{"formula": "SnTiO4", "sg": "Cmmm, orthorhombic", "xc": "DFT-PBE", "volume of the conventional unit cell [Å³]": 139.8, "number of formula units Z": 2, "volume per atom [Å³]": 11.65}
{"formula": "Sn5CdTe6", "sg": "C2/m", "xc": "DFT-PBEsol", "volume of the conventional unit cell (24 atoms) [Å³]": 723.9}
{"formula": "Ni6SnSb", "sg": "P-6m2, hexagonal", "xc": "DFT (LDA)", "volume of the conventional unit cell [Å³]": 96.80, "number of atoms in the cell": 8}
{"formula": "Hf7Zr2Se", "sg": "P-6m2, hexagonal", "xc": "DFT-r2SCAN", "volume of the conventional unit cell (10 atoms) [Å³]": 222.1}
{"formula": "AgCu4NiSn2", "sg": "R3m, rhombohedral", "xc": "DFT-PBE", "volume of the conventional unit cell (hexagonal axes) [Å³]": 366.7, "number of formula units Z": 3, "volume per atom [Å³]": 15.28}
{"formula": "Ag4TiTe2S2", "sg": "C2, monoclinic", "xc": "PET-OMat-S (machine-learned potential)", "volume of the conventional unit cell [Å³]": 469.2, "number of atoms in the cell": 18, "volume per atom [Å³]": 26.06}
{"formula": "Ba2Sn3", "sg": "Cmce, orthorhombic", "xc": "DFT-r2SCAN", "volume of the conventional unit cell (Z = 4) [Å³]": 711.2}
{"formula": "TlSrIO6", "sg": "P6322, hexagonal", "xc": "DFT-r2SCAN", "volume of the conventional unit cell [Å³]": 277.7, "number of formula units Z": 2}